First-principles data

K2LaP2S7 (P2_1/c) by r²SCAN+rVV10 → main component V_zz of the EFG tensor at La -8.51 ×10²¹ V/m², η_Q(La) 0.75, magnitude of the La quadrupole coupling constant 42.4 MHz, highest La NQR frequency 8.54 MHz
Nb2O2F3(001) surface (C2/c), top layer F, then O by DFT-r2SCAN → outward displacement of the outermost F atoms relative to the slab centre 0.83 Å
RbEuCl3 (Pnma) by r²SCAN+rVV10 → number of 3p electrons per chlorine atom in filled states 5.5, chlorine 3p band centre (filled states only, valence band top at zero) -5.32 eV
Ti3Pt2Ga3 (P-62m) by DFT-r2SCAN → density of states at the Fermi energy 0.40 per eV per atom
C8H4Cl12CuN6 (P-1) by r²SCAN+rVV10 → energy above hull (E_hull) 197 meV atom⁻¹, cohesive energy (E_coh) 4.00 eV per atom, D_calc 2.11 g/cc
Li2CaPaF8 (I-4) by DFT-r2SCAN → Pa magnetic moment 0.82 μ_B
α-GeTe (R3m) by DFT-HSE06 → assured HSE06 hole DOS effective mass 0.83 mₑ
CaPdSn2 (Cmcm) by DFT-r2SCAN → ε_2^inter(0.5 eV) 40, ε_2^inter(0.75 eV) 28, ε_2^inter(1 eV) 15, ε_2^inter(1.25 eV) 16, ε_2^inter(1.5 eV) 16, ε_2^inter(2 eV) 17
Fm-3m Na2Te(110) on F-43m BN(110) by r²SCAN+rVV10 with HSE06 band edges → valence band discontinuity ΔE_v (positive if higher in Na2Te) 1.72 eV, conduction band discontinuity ΔE_c (positive if higher in Na2Te) -1.35 eV
CrSi2-type NbGe2 by DFT-r2SCAN → mean linear thermal expansivity at 100 K 6.2 10⁻⁶/K, mean linear thermal expansivity at 200 K 9.0 10⁻⁶/K, mean linear thermal expansivity at room temperature 9.8 10⁻⁶/K, mean linear thermal expansivity at 400 K 10.0 10⁻⁶/K, mean linear thermal expansivity at 500 K 10.2 10⁻⁶/K, mean linear thermal expansivity at 700 K 10.3 10⁻⁶/K
Li4Ce3ZrSe8 (R-3m) by DFT-HSE06 → calculated band-gap energy 0.18 eV
CsKCaBrI3 (Imm2) by DFT-PBEsol (remark: without LO-TO splitting) → ω_max(Γ) 224 cm-1